First-principles data

compound; symmetry; theory; remark; result
TaCoGe; F-43m; r²SCAN; -; "cell volume V 181.7 Å³; number of atoms in the cell 12"
AlInMnNi; P4/mmm; MACE-MPA-0 (machine-learned potential); -; "unit cell volume 117.1 Å³; number of formula units Z 2; volume per atom 14.64 Å³"
Sr16AuHf7O32; P2/m; PBE0; -; "cell volume V (56 atoms) 848.4 Å³; volume per atom 15.15 Å³"
Li2BeBCN; P-6m2; r²SCAN; -; volume of the conventional unit cell (6 atoms) 45.90 Å³
Cd2Cu2SiGe; P-6m2; r²SCAN; doubtful: it relaxed to a cell whose proportions differ from the given one's by over 8%; "conventional cell volume 105.5 Å³; number of formula units Z 1; volume per atom 17.59 Å³"
MnTlAs; P4/nmm; r²SCAN+rVV10; -; "cell volume (Z = 2) 141.7 Å³; volume per atom 23.62 Å³"
CsErZnTe3; Cmcm; BEEF-vdW; -; "conventional cell volume 908.2 Å³; number of atoms in the cell 24"
YSc2Ga2N5; I4/mmm; r²SCAN; -; volume of the unit cell (Z = 2) 230.7 Å³
AgTiPt6; P4/mmm; GGA-PBEsol; -; cell volume V (Z = 1) 120.3 Å³
CsPbBr3; I4/mcm; PET-OMat-S (machine-learned potential); -; "cell volume V 840.8 Å³; number of formula units Z 4"
C14H8S2; P21/c; r²SCAN+D3(BJ); -; "unit cell volume 517.1 Å³; number of atoms in the cell 48; volume per atom 10.77 Å³"
Cu2NiO3; C2/m; r²SCAN+U; -; "cell volume (12 atoms) 116.9 Å³; volume per atom 9.740 Å³"
Li2WTcO6; R3; r²SCAN; -; "cell volume (hexagonal axes) 303.0 Å³; number of formula units Z 3"
In4Al2P3As3; Pmm2; GGA-PBEsol; -; "cell volume V (Z = 1) 298.9 Å³; volume per atom 24.90 Å³"
NaScO2; P63/mmc; GGA-PBEsol; -; unit-cell volume (Z = 2) 93.72 Å³
NbSn2S6; C2/m; r²SCAN+rVV10; -; "volume of the unit cell 402.2 Å³; number of formula units Z 2"